Simulation summary

[r2SCAN] Na2RuO3 in C2/c, (111) surface, ending in O over O, from the bulk band edges: surface electron affinity = 2.72 eV
[r2SCAN] orthorhombic Pd₆Cu₅P in Immm: unscreened plasma energy of free electrons = 4.69 eV, least unscreened plasma energy over polarisations = 4.23 eV, plasmonic quality −ε1/ε2 at 633 nm = 0.46, sunlight absorbed by an opaque piece = 36 %, daylight through a 10 nm film = 28 %, width of hyperbolic range = 0.00 eV
[r2SCAN] hexagonal SmAgPb in P6₃mc: electrons per atom (filled shells, Pb 6p) = 3.2, band centre from the Fermi level (filled shells, Pb 6p) = -2.38 eV
[AM05] cubic Pd₂P in Fm3̄m, (111) slab, 19.6 Å slab (remark: doubtful: it includes the strain energy of another functional's geometry): surface energy = 0.92 J/m2
[HSE06 + SOC] rhombohedral BiAuSeS in R3m, free holes: highest power factor over relaxation time (300 K) = 35 ×10¹⁰ W/(m K² s), highest power factor over relaxation time (600 K) = 78 ×10¹⁰ W/(m K² s), highest power factor over relaxation time (900 K) = 110 ×10¹⁰ W/(m K² s)
[Boltzmann equation in r2SCAN+rVV10] luzonite Cu₃AsS₄, temperature: 300: mean width of the phonons, as a share of their frequency, at 300 K by the Boltzmann equation in r2SCAN = 2.55 %, share of the lattice thermal conductivity that is tunnelling between modes at 300 K by the Boltzmann equation in r2SCAN = 3.37 %
[r2SCAN] double perovskite Ba₂MgTeO₆, temperature: 300 K: frequency below which heat is carried (50%) = 68 cm-1, frequency below which heat is carried (90%) = 186 cm-1
[r2SCAN + SOC] B1 calcium selenide, n-type conduction: Seebeck coefficient at 900 K (doping 1e+18 per cm³) = -639 μV/K, Seebeck coefficient at 900 K (doping 1e+19 per cm³) = -441 μV/K, Seebeck coefficient at 900 K (doping 1e+20 per cm³) = -248 μV/K, Seebeck coefficient at 900 K (doping 1e+21 per cm³) = -90 μV/K